Computed values

KHf3Bi5 (P6/mmm) by r2SCAN+rVV10 → total magnetic moment per atom 0.00 μB per atom
LiTi2B2H2 (R-3m) by PBEsol → total magnetic moment per atom 0.00 μB per atom
Pd6Al2Si (P-62m) by r²SCAN → total magnetic moment per atom 0.00 μB per atom
YCoS3 (Pm-3m) by WC+SOC (remark: doubtful) → total magnetic moment per atom 0.06 μB per atom
Rb2NaCoF6 (Fm-3m) by r2SCAN+rVV10 → total magnetic moment per atom 0.00 μB per atom
Na2NiGaO4 (P-1) by r2SCAN+U → total magnetic moment per atom 0.00 μB per atom
TlAuS2 (Pmmm) by HSEsol → total magnetic moment per atom 0.00 μB per atom
AuGa2 (Fm-3m) by r²SCAN → total magnetic moment per atom 0.00 μB per atom
Na2Li2SrP2 (R-3m) by r2SCAN+rVV10 → total magnetic moment per atom 0.00 μB per atom
Au4In3Sn5 (P-43m) by r²SCAN → total magnetic moment per atom 0.00 μB per atom
hübnerite (MnWO4) by r²SCAN → total magnetic moment per atom 0.00 μB per atom
CaLu2O4 (Cmcm) by r²SCAN → total magnetic moment per atom 0.00 μB per atom
RbKTeSe2 (Cmc21) by r²SCAN → total magnetic moment per atom 0.00 μB per atom
elpasolite Cs2NaLaI6 by r2SCAN+rVV10 → total magnetic moment per atom 0.00 μB per atom
Li3Mn2Sn2 (Cmmm) by r²SCAN → total magnetic moment per atom 0.00 μB per atom
AgSbO3 (P-31c) by r2SCAN+rVV10 → total magnetic moment per atom 0.00 μB per atom
Li5Tm3Mg2N6 (C2) by r²SCAN (remark: 4f moments left out) → total magnetic moment per atom 0.00 μB per atom
Cr2Si2O7 (C2/m) by r2SCAN+U → total magnetic moment per atom 0.00 μB per atom
MgV2O4 (I-4) by r2SCAN+U → total magnetic moment per atom 0.57 μB per atom
Ba5Sb2O2 (P4/mmm) by r²SCAN → total magnetic moment per atom 0.00 μB per atom
ThOs2Al (R-3m) by PBEsol → total magnetic moment per atom 0.00 μB per atom
CaBe2Ge2 (P4/nmm) by PBE → total magnetic moment per atom 0.00 μB per atom
LiSrLaH6 (F-43m) by r²SCAN → total magnetic moment per atom 0.00 μB per atom
Tl5Te2Br (I4/mcm) by PBEsol → total magnetic moment per atom 0.00 μB per atom
CeYb3LuO5 (R3m) by r2SCAN+U → total magnetic moment per atom 0.01 μB per atom
CrWO3 (R-3) by r2SCAN+U → total magnetic moment per atom 0.00 μB per atom
NbO2Cl (Pnma) by PBE+D3 → total magnetic moment per atom 0.00 μB per atom
RbSbO3 (R-3) by r²SCAN → total magnetic moment per atom 0.00 μB per atom
CaAcF5 (I41md) by r²SCAN → total magnetic moment per atom 0.00 μB per atom
CsAgC2 (P4/mmm) by r²SCAN → total magnetic moment per atom 0.00 μB per atom
Rb3Nb3O6(BO3)2 (P31m) by r²SCAN → total magnetic moment per atom 0.00 μB per atom
LaB2N3 (P-62m) by r²SCAN → total magnetic moment per atom 0.00 μB per atom